Computed values

1. Zn8Ni4Ca (I4/mmm, No. 139): r²SCAN Ca 3d partial density of states at the Fermi level per eV per Ca atom 0.49, Ni 3d partial density of states at the Fermi level per eV per Ni atom 0.51, Zn 3d partial density of states at the Fermi level per eV per Zn atom 0.010
2. ScAg2Al (P63/mmc): r²SCAN Sc 3d partial density of states at the Fermi level per eV per Sc atom 1.20, Ag 4d partial density of states at the Fermi level per eV per Ag atom 0.080, Al 3p partial density of states at the Fermi level per eV per Al atom 0.55
3. IrPuLi (P4/nmm, No. 129): r²SCAN Pu 6d partial density of states at the Fermi level per eV per Pu atom 0.31, Pu 5f partial density of states at the Fermi level per eV per Pu atom 1.70, Ir 5d partial density of states at the Fermi level per eV per Ir atom 0.26
4. InBa2N (Cmcm, No. 63): r2SCAN+rVV10 Ba 5d partial density of states at the Fermi level per eV per Ba atom 0.17, In 5s partial density of states at the Fermi level per eV per In atom 0.026, In 5p partial density of states at the Fermi level per eV per In atom 0.92, N 2p partial density of states at the Fermi level per eV per N atom 0.27
5. C15 ZrFe2 (Fd-3m): r²SCAN Zr 4d partial density of states at the Fermi level per eV per Zr atom 0.57, Fe 3d partial density of states at the Fermi level per eV per Fe atom 0.42
6. InPdBaSi2 (I4mm, No. 107): r²SCAN Ba 5d partial density of states at the Fermi level per eV per Ba atom 0.28, Pd 4d partial density of states at the Fermi level per eV per Pd atom 0.15, In 5s partial density of states at the Fermi level per eV per In atom 0.049, In 5p partial density of states at the Fermi level per eV per In atom 0.27, Si 3p partial density of states at the Fermi level per eV per Si atom 0.25
7. Mg3HfCo8 (R3m): r²SCAN Hf 5d partial density of states at the Fermi level per eV per Hf atom 0.57, Co 3d partial density of states at the Fermi level per eV per Co atom 1.01
8. SrAu5Si2Bi (P4/mmm, No. 123): r²SCAN Sr 4d partial density of states at the Fermi level per eV per Sr atom 0.39, Au 5d partial density of states at the Fermi level per eV per Au atom 0.098, Si 3p partial density of states at the Fermi level per eV per Si atom 0.44, Bi 6s partial density of states at the Fermi level per eV per Bi atom 0.008, Bi 6p partial density of states at the Fermi level per eV per Bi atom 0.77
9. AuPdLa (Cmcm, No. 63): r²SCAN La 5d partial density of states at the Fermi level per eV per La atom 0.68, La 4f partial density of states at the Fermi level per eV per La atom 0.065, Pd 4d partial density of states at the Fermi level per eV per Pd atom 0.10, Au 5d partial density of states at the Fermi level per eV per Au atom 0.031
10. Tl2CdMoF6 (Fm-3m): r2SCAN+U Tl 6s partial density of states at the Fermi level per eV per Tl atom 0.026, Tl 6p partial density of states at the Fermi level per eV per Tl atom 0.28, Cd 4d partial density of states at the Fermi level per eV per Cd atom 0.00, Mo 4d partial density of states at the Fermi level per eV per Mo atom 0.13, F 2p partial density of states at the Fermi level per eV per F atom 0.023
11. Hg3Ho (P6_3/mmc, No. 194): r²SCAN Ho 5d partial density of states at the Fermi level per eV per Ho atom 1.00, Hg 5d partial density of states at the Fermi level per eV per Hg atom 0.020
12. La3Sb2S (Immm, No. 71): r2SCAN+rVV10 La 5d partial density of states at the Fermi level per eV per La atom 0.50, La 4f partial density of states at the Fermi level per eV per La atom 0.085, Sb 5s partial density of states at the Fermi level per eV per Sb atom 0.002, Sb 5p partial density of states at the Fermi level per eV per Sb atom 0.093, S 3p partial density of states at the Fermi level per eV per S atom 0.037
13. Al3OsGd3Ge2 (P-62m, No. 189): r²SCAN Gd 5d partial density of states at the Fermi level per eV per Gd atom 0.23, Gd 4f partial density of states at the Fermi level per eV per Gd atom 0.017, Os 5d partial density of states at the Fermi level per eV per Os atom 0.32, Al 3p partial density of states at the Fermi level per eV per Al atom 0.17, Ge 4s partial density of states at the Fermi level per eV per Ge atom 0.002, Ge 4p partial density of states at the Fermi level per eV per Ge atom 0.11
14. Al2CuW (Cmmm, No. 65): r²SCAN W 5d partial density of states at the Fermi level per eV per W atom 0.84, Cu 3d partial density of states at the Fermi level per eV per Cu atom 0.059, Al 3p partial density of states at the Fermi level per eV per Al atom 0.16
15. Rh2CaBaGe2 (P4mm, No. 99): r2SCAN+rVV10 Ba 5d partial density of states at the Fermi level per eV per Ba atom 0.83, Ca 3d partial density of states at the Fermi level per eV per Ca atom 0.40, Rh 4d partial density of states at the Fermi level per eV per Rh atom 0.28, Ge 4s partial density of states at the Fermi level per eV per Ge atom 0.058, Ge 4p partial density of states at the Fermi level per eV per Ge atom 0.32
16. Au3Ag4 (Immm, No. 71): r²SCAN Ag 4d partial density of states at the Fermi level per eV per Ag atom 0.040, Au 5d partial density of states at the Fermi level per eV per Au atom 0.065
17. La3Ir2CuIn3 (P-62m): r²SCAN La 5d partial density of states at the Fermi level per eV per La atom 0.66, La 4f partial density of states at the Fermi level per eV per La atom 0.10, Ir 5d partial density of states at the Fermi level per eV per Ir atom 0.42, Cu 3d partial density of states at the Fermi level per eV per Cu atom 0.10, In 5s partial density of states at the Fermi level per eV per In atom 0.043, In 5p partial density of states at the Fermi level per eV per In atom 0.63
18. SnRh4Y5 (P4/mmm, No. 123): r²SCAN Y 4d partial density of states at the Fermi level per eV per Y atom 0.33, Rh 4d partial density of states at the Fermi level per eV per Rh atom 0.29, Sn 5s partial density of states at the Fermi level per eV per Sn atom 0.044, Sn 5p partial density of states at the Fermi level per eV per Sn atom 0.31
19. AlGa2Y (Cmcm, No. 63): r²SCAN Y 4d partial density of states at the Fermi level per eV per Y atom 0.39, Ga 4s partial density of states at the Fermi level per eV per Ga atom 0.031, Ga 4p partial density of states at the Fermi level per eV per Ga atom 0.12, Al 3p partial density of states at the Fermi level per eV per Al atom 0.086
20. ZnMg3La (P2_1/m, No. 11): r²SCAN La 5d partial density of states at the Fermi level per eV per La atom 1.87, La 4f partial density of states at the Fermi level per eV per La atom 0.15, Zn 3d partial density of states at the Fermi level per eV per Zn atom 0.012
21. Sr2PdAu3As4 (P-4m2): r²SCAN Sr 4d partial density of states at the Fermi level per eV per Sr atom 0.21, Pd 4d partial density of states at the Fermi level per eV per Pd atom 0.45, Au 5d partial density of states at the Fermi level per eV per Au atom 0.15, As 4s partial density of states at the Fermi level per eV per As atom 0.033, As 4p partial density of states at the Fermi level per eV per As atom 0.50
22. Zn5Ba3 (P6_3/mmc, No. 194): r²SCAN Ba 5d partial density of states at the Fermi level per eV per Ba atom 0.98, Zn 3d partial density of states at the Fermi level per eV per Zn atom 0.007
23. B2 RhGd: r²SCAN Gd 5d partial density of states at the Fermi level per eV per Gd atom 0.27, Gd 4f partial density of states at the Fermi level per eV per Gd atom 0.009, Rh 4d partial density of states at the Fermi level per eV per Rh atom 0.41
24. CrPd6Au5 (Immm): r²SCAN Cr 3d partial density of states at the Fermi level per eV per Cr atom 1.80, Pd 4d partial density of states at the Fermi level per eV per Pd atom 0.73, Au 5d partial density of states at the Fermi level per eV per Au atom 0.16